Simulation summary

At the r2SCAN with independent particles and HSE06's gap level, SnGeO4 (Cmmm) shows an Abbe number of 35.6, a spread in the absorption edge across light polarizations of 0.80 eV, a high-frequency dielectric constant ε_∞ in the independent-particle approximation of 3.77, a photovoltaic efficiency limit for an absorber thickness of 500 nm of 0.3 % and an optical absorption coefficient α at 589 nm of 0.00 per μm. According to r²SCAN, Au3Ge2 (P-1) has an intraband plasma frequency of 4.89 eV, a root-mean-square Fermi velocity of 7.52 ×10⁵ m/s, a product of electrical resistivity ρ and carrier mean free path λ of 16.6 ×10⁻¹⁶ Ω m², a minimum plasma energy ħω_p of 4.52 eV, a max. plasma freq. of 5.44 eV and a ρλ along the most favorable axis of 14.0 ×10⁻¹⁶ Ω m². At the PBEsol+SOC level, SrBiFeTiO6 (R3, rhombohedral) (remark: not the ground state) shows a calculated electronic band gap of 0.49 eV. At the r2SCAN with HSE06 band edges level, the V3B2/InGaP2(110) metal-semiconductor junction (remark: this method failed its lab check) shows an n-type barrier height of 0.75 eV and a p-type barrier height of 0.99 eV. According to r²SCAN, lanthanum nickel copper arsenide (La2Ni4CuAs3) (P-4m2, tetragonal) has an elastic constant C11 of 210 GPa, an elastic constant C12 of 65.7 GPa, an elastic constant C13 of 99.9 GPa, an elastic constant C33 of 191 GPa, an elastic constant C44 of 61.5 GPa and an elastic constant C66 of 35.5 GPa. According to r²SCAN, the Y-Fe-Ni compound Y3Fe2Ni4 (C2/m, monoclinic) has a ρ × λ (worst axis) of 40.3 ×10⁻¹⁶ Ω m². According to r2SCAN+rVV10, R-3m SrSn2As2(0001) on Pnma YScO3(110) has a shortest nearest-neighbor distance across the interface of 2.13 Å and an interface dipole barrier of 1.44 eV. According to r²SCAN, BaMgF4 (Cmc21) has an energy above the ground-state hull of 4 meV/atom, an E_coh per atom of 5.23 eV/atom and a ρ_calc of 4.54 g/cm3. As measured, it has a density of 4.5 g/cm³. According to r²SCAN, ordered K0.5Na0.5C (Pnma, orthorhombic) has an E_form of 0.10 eV/atom. According to r²SCAN, the Sc-Hf-Cu compound Sc2HfCu (P4/mmm, tetragonal) has a bandgap calculated with spin–orbit coupling (SOC) of 0.00 eV. At the r²SCAN level, the Sc-Mg-Co compound Sc2MgCo (P4/mmm, tetragonal) shows an elastic shear modulus of 44.5 GPa, a Young's modulus of 109 GPa, a ν of 0.22, a ρ_calc of 3.64 g/cm3, a B of 64.1 GPa and a universal anisotropy factor A_U of 0.77. At the r²SCAN level, ceria (CeO2) (Fm-3m, cubic) shows a Fröhlich coupling constant α for electrons of 3.67, a binding energy of the electron polaron of 260 meV, a hole Fröhlich coupling constant of 1.89, a hole-polaron binding energy E_b of 130 meV, a hole polaron effective mass of 2.1 mₑ and a ⟨ħω_LO⟩ of 67 meV. At the r2SCAN+rVV10 with HSE06 band edges level, Cl vacancy in tetragonal BiOCl (P4/nmm) (in the growth that favours it most) (remark: further charges may be stable) shows a formation energy with the Fermi level at midgap of -0.20 eV. At the r²SCAN level, the Sr-Mg-Cu compound SrMgCu (Immm, orthorhombic) shows an atomic volume of 26.7 Å^3/atom. At the PBEsol level, CaPt3B (P4mm) shows an atomic volume of 15.4 Å^3/atom. At the r2SCAN+SOC level, MgAgSn (F-43m) (remark: doubtful: it includes the strain energy of another functional's geometry) shows an E_form of -0.16 eV/atom.